At the r2SCAN+U level, PtMoO4 (C2/c) shows a total magnetic moment of 0.00 μB/formula unit.
At the r²SCAN level, La2Be2TiO7 (P-42_1m, no. 113) shows a net magnetic moment of 0.00 μB per formula unit.
According to r2SCAN+U, Zn15NiV16O48 (P1, no. 1) (remark: the magnetic order is undecided) has a total magnetic moment per formula unit of 14.00 μB.
At the PBE level, Co5Si2 (R-3m) shows a magnetic moment of 5.8 μB per formula unit.
According to r2SCAN+rVV10, Rb2Pb2Se3 (P21/c) has a net magnetisation of 0.00 μB per formula unit.
At the r²SCAN level, Li2AuP (Cmcm, no. 63) shows a total magnetic moment of 0.00 μB/formula unit.
At the WC level, CoFe (Pm-3m, no. 221) shows a total magnetic moment per formula unit of 4.42 μB.
At the r²SCAN level, BaGe3SiO9 (P-6c2) shows a magnetic moment of 0.00 μB per formula unit.
At the r²SCAN level, SrMnIrAs2 (F222, no. 22) shows a magnetic moment of 0.00 μB/formula unit.
According to r²SCAN, Fe2CrMn (Fm-3m, no. 225) (remark: doubtful; another spin order may be lower) has a total magnetic moment of 5.42 μB per formula unit.
At the PBEsol level, Co2Ag2Sn3 (Amm2, no. 38) (remark: another spin order may be lower) shows a magnetic moment of 1.29 μB per formula unit.
According to r2SCANh, Ga3Nb12AsO36 (Cm, no. 8) has a net magnetic moment of 0.00 μB per formula unit.
According to r²SCAN, Cs2PdAs2 (Cmcm, no. 63) has a magnetic moment per formula unit of 0.00 μB.
At the rev-vdW-DF2 level, Nb5S2 (I4/mmm, no. 139) shows a total spin moment of 0.00 μB/formula unit.
At the r2SCAN+rVV10 level, Sn2AsTe (R-3m, no. 166) shows a total magnetic moment of 0.00 μB per formula unit.
According to PBEsol, Heusler Ni2TaAl has a magnetic moment per formula unit of 0.00 μB.